{"compound": "FeB-type YNi", "space_group": "Pnma, no. 62", "method": "MS2", "formation enthalpy [eV atom⁻¹]": -0.33}
{"compound": "Rh4PdIn5", "space_group": "P4/mmm, no. 123", "method": "DFT (r2SCAN)", "bulk modulus K [GPa]": 163}
{"compound": "Ga3Bi", "space_group": "P4mm, no. 99", "method": "DFT (r2SCAN)", "theoretical VBM–CBM gap [eV]": 0.00}
{"compound": "C4H12N2NiO6S2", "space_group": "P21/c, no. 14", "method": "r2SCAN+rVV10", "electron occupation of the 2p subshell per carbon atom": 3.1, "band center ε_2p − E_VBM of occupied C states [eV]": -5.63, "electron occupation of the 2p subshell per oxygen atom": 4.9, "band center ε_2p − E_VBM of occupied O states [eV]": -4.00, "electron occupation of the 3p subshell per sulfur atom": 1.4, "band center ε_3p − E_VBM of occupied S states [eV]": -7.29}
{"compound": "Fe6Ge5", "space_group": "C2/m, no. 12", "system": "at a temperature of 300 K", "method": "DFT (r2SCAN)", "100 × F_cubic/F_harmonic at classical thermal displacements": 18, "percent of heat-carrying phonon scattering due to four-phonon processes": 6, "percentage of lattice thermal conductivity from wave-like tunnelling": 22}
{"compound": "VMnFe4", "space_group": "P2/c, no. 13", "method": "DFT (r2SCAN)", "ω_p [eV]": 3.60, "rms electron group velocity at E_F [×10⁵ m/s]": 3.08, "ρ_0λ product [×10⁻¹⁶ Ω m²]": 13.5, "minimum unscreened plasma frequency [eV]": 2.68, "maximum plasma energy ħω_p [eV]": 4.80, "ρλ along the most favorable axis [×10⁻¹⁶ Ω m²]": 8.11}
{"compound": "Ta2NiRu5B2", "space_group": "P4/mbm, no. 127", "method": "DFT (r2SCAN)", "size of the B NMR quadrupolar coupling C_Q [MHz]": 0.250, "maximum boron nuclear quadrupole resonance (NQR) frequency [MHz]": 0.138}
{"compound": "MgSc2N", "space_group": "P63/mmc, no. 194", "system": "+3% (0001) biaxial strain", "method": "DFT (r2SCAN)", "lattice strain Δd/d_0 of the (0001) planes [%]": -0.983}
{"compound": "C7H5N3S2", "space_group": "P21/c, no. 14", "method": "r2SCAN+rVV10", "cell volume per atom [Å^3/atom]": 11.6}
{"compound": "ZrPt5Zn4", "space_group": "P4/mmm, no. 123", "method": "DFT (r2SCAN)", "L*": 81, "color coordinate a*": 1, "b* value": 9, "metric chroma C*_ab": 9}
{"compound": "ZnBeTe2", "space_group": "I-42d, no. 122", "method": "DFT (r2SCAN)", "cell volume per atom [Å^3/atom]": 25.4}
{"compound": "Zn2MgAl2", "space_group": "I4/mmm, no. 139", "method": "PET-MAD-S 1.6 (machine-learned potential)", "wavenumber of the lowest-lying optical phonon at the Brillouin zone centre (negative if imaginary) [cm⁻¹]": 110.0}